InHg2AgTe4 (I-42m) by PBEsol => volume of the conventional unit cell 539.9 Å³, number of atoms in the cell 16
molybdenum by PET-OMAD-S (machine-learned potential) => unit-cell volume 30.66 Å³, number of atoms in the cell 2
RuPb2 (P42/mnm) by r2SCAN+rVV10+SOC => unit cell volume 153.6 Å³, number of atoms in the cell 6
BeLuKTe3 (Cmcm) by r2SCAN+rVV10 => cell volume V 733.0 Å³, number of formula units Z 4, volume per atom 30.54 Å³
ordered Zr0.5Ti0.5GeSe4 (Immm) by MACE-MPA-0 (machine-learned potential) => volume of the unit cell 592.9 Å³, number of atoms in the cell 24
Ti2ZrTaSi4 (Pm) by MACE-MPA-0 (machine-learned potential) => unit cell volume 125.3 Å³, number of formula units Z 1, volume per atom 15.67 Å³
Ni3PtGe2Si2 (Pm) by PBE => unit-cell volume (8 atoms) 111.0 Å³, volume per atom 13.87 Å³
hafnium diselenide (P6_3mc) by r2SCAN+rVV10+SOC => unit cell volume 153.2 Å³, number of atoms in the cell 6
AgPd2As (Cmcm) by r²SCAN => unit cell volume 261.0 Å³, number of atoms in the cell 16
Zn4Pd3AgBa2 (C222) by SevenNet-0 (machine-learned potential) => unit cell volume (20 atoms) 452.7 Å³
AuCs4Cl3 (P4/mmm) by r2SCAN+rVV10 => cell volume (Z = 1) 278.4 Å³, volume per atom 34.80 Å³
BiYBa4O8 (Cmmm) by LDA => conventional cell volume 479.4 Å³, number of formula units Z 2, volume per atom 17.12 Å³
Cu2BaO2 (I4_1/amd) by vdW-DF-C09 => volume of the conventional unit cell 322.6 Å³, number of atoms in the cell 20
ordered W0.75Mo0.25 (P4/nmm) by MACE-MPA-0 (machine-learned potential) => volume of the unit cell 127.4 Å³, number of atoms in the cell 8
silver tungsten sulfide (I-42m) by rev-vdW-DF2 => cell volume V (14 atoms) 338.4 Å³, volume per atom 24.17 Å³
ordered Zr0.5Ti0.5O2 (F-43m) by AM05 => unit cell volume (24 atoms) 656.5 Å³
AgGaS2 (R-3m) by HSE06 => unit cell volume (hexagonal axes) 247.0 Å³, number of atoms in the cell 12
BeFe2W (Fm-3m) by PBE => unit-cell volume (16 atoms) 180.8 Å³, volume per atom 11.30 Å³
niobium arsenide (I4_1md) by vdW-DF3-opt2 => cell volume V (8 atoms) 139.3 Å³
Zn4Pd7NiHf4 (P-43m) by r²SCAN => volume of the conventional unit cell (Z = 1) 252.0 Å³
ZrTiSr2O6 (C2/m) by PBEsol => unit cell volume 254.5 Å³, number of formula units Z 2
YMoN3 (Pmc21) by HSE06 => volume of the unit cell 128.7 Å³, number of formula units Z 2
ordered Hf0.5Zr0.5O2 (P2_1/c) by PET-OMat-S (machine-learned potential) => volume of the conventional unit cell (12 atoms) 154.6 Å³
BiGaBa (P3m1) by PBEsol => unit cell volume (Z = 1) 98.21 Å³